PBE+U predicts that TaMn3B4O12 in R32 (remark: another spin order may be lower) has a total magnetic moment of 14.0 μB/formula unit.
r2SCAN+rVV10 gives Cs2Li2PaS4 in No. 12 a net magnetic moment per formula unit of 0.00 μB.
r2SCAN predicts that MnIrZn2 in I4/mmm has a net moment of 4.2 μB per formula unit.
r2SCAN predicts that RbCr3O6 in C2/m has a net moment per formula unit of 7.0 μB.
r2SCAN gives La2Be2SiO7 in P-421m a magnetic moment of 0.00 μB/formula unit.
r2SCAN predicts that CuAu8 in No. 139 has a magnetic moment per formula unit of 0.00 μB.
r2SCAN+rVV10 gives Co8Ni in No. 139 a total spin moment per formula unit of 15.55 μB.
r2SCAN predicts that Zr4Al3C6 in P63/mmc has a total spin moment of 0.00 μB per formula unit.
r2SCAN predicts that HfZrTi2Se8 in No. 25 (remark: another spin order may be lower) has a net moment of 1.07 μB per formula unit.
r2SCAN+U predicts that CuMnBO3 in P1 has a magnetic moment of 0.00 μB/formula unit.
r2SCAN predicts that AgCu2AsS4 in No. 121 has a magnetic moment of 0.00 μB per formula unit.
r2SCAN gives RuCo5Cu2 in Immm (remark: another spin order may be lower) a magnetic moment of 10.79 μB/formula unit.
r2SCAN gives PrPt5 in No. 191 (remark: 4f moments left out) a magnetic moment per formula unit of 0.00 μB.
PBEsol+SOC gives Fe5As in No. 65 a total magnetic moment of 9.84 μB/formula unit.
r2SCAN+U+rVV10 predicts that LiCu4Mg27O32 in No. 221 has a net moment per formula unit of 5.00 μB.
HISS predicts that AgFeO2 in No. 122 has a magnetic moment of 0.00 μB/formula unit.